Computed values

Formula; Symmetry; Functional; Remark; Result
In1 N4 Sc3; No. 221; PET-OMat-S (machine-learned potential); -; "unit cell volume 95.52 Å³; number of formula units Z 1; volume per atom 11.94 Å³"
As1 Br2 I1 Sr3; No. 123; DFT-HSE06; -; unit-cell volume (7 atoms) 258.0 Å³
Ag1 O4 Re1; No. 110; DFT-HSE06; doubtful: it relaxed to a cell whose proportions differ from the given one's by over 8%; unit cell volume (Z = 16) 1771 Å³
V2ICl5; P1; r2SCAN+U+rVV10; -; "cell volume V 212.4 Å³; number of atoms in the cell 8; volume per atom 26.55 Å³"
Ba2 Hf1 O6 Pt1; No. 225; r2SCAN+rVV10; -; unit cell volume (40 atoms) 544.0 Å³
C1 N3 Nb4; No. 65; DFT-PBEsol; -; "conventional cell volume 169.7 Å³; number of atoms in the cell 16"
Cu1 Ir1 Mo4 Ta1 W1; No. 25; DFT-HSE06; -; "unit cell volume 121.6 Å³; number of formula units Z 1"
Lu2 Sn1 Te4; No. 227; r2SCAN+rVV10; -; unit-cell volume (56 atoms) 2030 Å³
PbBeSSe; Pmm2; PET-OMat-S (machine-learned potential); -; conventional cell volume (Z = 1) 99.03 Å³
Ag1 Cu1 In2 S8 Sn2; No. 44; DFT-r2SCAN; -; "volume of the conventional unit cell 608.7 Å³; number of atoms in the cell 28"
Mg1 O3 Zn2; No. 12; PET-OMat-S (machine-learned potential); -; "volume of the conventional unit cell (24 atoms) 240.7 Å³; volume per atom 10.03 Å³"
Bi1 La2 O4 Sb1 Se2; No. 38; DFT-r2SCAN; -; unit cell volume (Z = 2) 379.8 Å³
Ba4 Ge1 P4; No. 137; r2SCAN+rVV10; -; "unit cell volume 562.3 Å³; number of formula units Z 2"
In2GaAlAs4; R3m; PBEsol+D3; -; "unit cell volume (hexagonal axes) 610.6 Å³; number of formula units Z 3; volume per atom 25.44 Å³"
Ca3 Co2 O6; No. 167; DFT-r2SCAN; -; conventional cell volume (hexagonal axes, Z = 6) 733.3 Å³
Ca2 Cr1 N3; No. 2; DFT-r2SCAN; -; unit cell volume (12 atoms) 162.8 Å³
Na2 Nb1 O6 Ta1; No. 123; DFT-PBEsol; -; "volume of the unit cell 122.9 Å³; number of formula units Z 1; volume per atom 12.29 Å³"
Y3RhTe4; Amm2; r2SCAN+rVV10; -; "conventional cell volume 494.4 Å³; number of atoms in the cell 16"
Bi4 O13 Re2; No. 4; vdW-DF-cx; -; volume of the conventional unit cell (Z = 2) 597.7 Å³
Ca2 La1 O6 U1; No. 7; r2SCAN+U; -; "conventional cell volume 298.6 Å³; number of formula units Z 2"
ordered Mg0.25Zn0.75Se; No. 31; r2SCAN+rVV10; -; "unit cell volume 373.4 Å³; number of atoms in the cell 16"
La2 Mn2 O3 S2; No. 139; DFT-HSE06; not the ground state; unit-cell volume (Z = 2) 307.8 Å³
CdCl2; P42/nmc; r2SCAN+D3(BJ); -; volume of the conventional unit cell (6 atoms) 146.9 Å³
In2 Pb2 Te3; No. 166; r2SCAN+rVV10; -; conventional cell volume (hexagonal axes, 21 atoms) 690.1 Å³